DFT results

Q: What does PBEsol give for VW$_2$Si$_6$ (Immm)?
A: The unit cell volume is 236.8 Å³ and the number of formula units Z is 2.

Q: What does rMS-RPBEl give for CaLaCd (I4mm)?
A: The cell volume is 204.4 Å³, the number of atoms in the cell is 6 and the volume per atom is 34.07 Å³.

Q: What does HSE06 give for Mg$_2$Pt$_2$Ga (C2/m)?
A: The cell volume V is 173.7 Å³ and the number of formula units Z is 2.

Q: What does r2SCAN+U give for Li$_3$Fe(O$_2$)$_3$ (R$\bar{3}$)?
A: The unit cell volume (hexagonal axes) is 309.6 Å³ and the number of formula units Z is 3.

Task: estimate the LAK result for TiNb2B4 (Immm).
Answer: unit cell volume (Z = 2) 145.8 Å³

Task: estimate the r²SCAN result for Sr2TaO3N (Immm).
Answer: unit-cell volume 205.5 Å³ and number of atoms in the cell 14

Q: What does vdW-DF-cx give for BaHgAsF (P4/nmm)?
A: The unit cell volume is 179.4 Å³ and the number of formula units Z is 2.

Q: What does PET-OMAD-S+D3(BJ) (machine-learned potential) give for PbFCl-type CaHBr?
A: The unit cell volume (Z = 2) is 105.0 Å³.

Task: estimate the r²SCAN result for PdAg5Au4 (P4/mmm).
Answer: conventional cell volume (Z = 1) 170.8 Å³ and volume per atom 17.08 Å³

Task: estimate the r²SCAN result for DyNiSn$_4$ (Cmmm).
Answer: unit cell volume (Z = 4) 554.4 Å³ and volume per atom 23.10 Å³

Q: What does r2SCAN+rVV10 give for MgGa2S4 (I-4)?
A: The cell volume V is 305.8 Å³, the number of atoms in the cell is 14 and the volume per atom is 21.84 Å³.

Task: estimate the r²SCAN result for BaSrInSbO$_6$ (F$\bar{4}$3m).
Answer: conventional cell volume 557.1 Å³ and number of atoms in the cell 40

Task: estimate the SOGGA11 result for Ta3MoN4 (P-6m2).
Answer: volume of the conventional unit cell 84.57 Å³, number of atoms in the cell 8 and volume per atom 10.57 Å³

Task: estimate the PBE result for BAl5N6 (P1).
Answer: volume of the unit cell 121.3 Å³ and number of formula units Z 1

Task: estimate the PET-OMAD-S (machine-learned potential) result for GeSi$_3$ (R$\bar{3}$).
Answer: volume of the unit cell (hexagonal axes, 24 atoms) 440.3 Å³

Task: estimate the r²SCAN result for AgPdTe (F-43m).
Answer: unit cell volume (Z = 4) 258.5 Å³

Task: estimate the HSE06 result for Y$_2$Ga$_4$ScAlN$_8$ (Amm2).
Answer: unit-cell volume (32 atoms) 418.6 Å³

Task: estimate the r²SCAN result for Zr6PtPb (F4132).
Answer: volume of the unit cell (64 atoms) 1376 Å³

Q: What does HSE06 give for RbCu$_2$TaTe$_4$ (P2)?
A: The cell volume V (8 atoms) is 284.6 Å³ and the volume per atom is 35.58 Å³.

Q: What does rev-vdW-DF2 give for GeGa$_4$Te$_7$ (P$\bar{3}$m1)?
A: The volume of the conventional unit cell (12 atoms) is 319.7 Å³ and the volume per atom is 26.64 Å³.

Q: What does r²SCAN give for AcSc$_{11}$Al$_{12}$N$_{24}$ (Pm)?
A: The unit-cell volume (48 atoms) is 601.0 Å³.

Q: What does SevenNet-l3i5 (machine-learned potential) give for NbCrIr6 (P4/mmm)?
A: The unit cell volume (Z = 1) is 116.3 Å³ and the volume per atom is 14.54 Å³.

Q: What does r2SCAN+D3(BJ) give for SrSb$_2$O$_4$ (C2/m)?
A: The cell volume V is 505.7 Å³ and the number of atoms in the cell is 28.

Task: estimate the r2SCAN+rVV10 result for Ba6Se3SCl2 (C2/m).
Answer: volume of the conventional unit cell (Z = 2) 808.6 Å³

Q: What does MACE-MPA-0 (machine-learned potential) give for HfNb5N6 (C2/m)?
A: The unit cell volume is 269.1 Å³ and the number of formula units Z is 2.

Task: estimate the PET-OMat-S+D3(BJ) (machine-learned potential) result for Cs$_2$AgAuCl$_2$Br$_4$ (I4/mmm).
Answer: unit cell volume (20 atoms) 650.5 Å³

Task: estimate the r²SCAN result for LaRh$_2$Bi$_3$ (Pmc2$_1$).
Answer: unit-cell volume 292.0 Å³, number of formula units Z 2 and volume per atom 24.33 Å³

Q: What does PET-OMat-S (machine-learned potential) give for Li$_2$CO$_3$ (C2/m)?
A: The unit cell volume (Z = 4) is 226.9 Å³.

Q: What does PBE give for AlGaAs$_2$ (P4/mmm)?
A: The unit cell volume is 76.70 Å³ and the number of formula units Z is 1.

Q: What does PBEsol give for CaSnO3 (Imma)?
A: The cell volume (Z = 4) is 251.4 Å³ and the volume per atom is 12.57 Å³.

Task: estimate the SevenNet-0 (machine-learned potential) result for Ba$_2$Rh$_2$Ga (R$\bar{3}$m).
Answer: cell volume V (hexagonal axes, 15 atoms) 525.7 Å³

Q: What does r²SCAN give for Rb$_3$YF$_6$ (I4/m)?
A: The cell volume V is 416.2 Å³ and the number of atoms in the cell is 20.